Q: What does DFT-r2SCAN give for RuP [Pnma]?
A: The unit cell volume is 107.8 Å³ and the number of atoms in the cell is 8.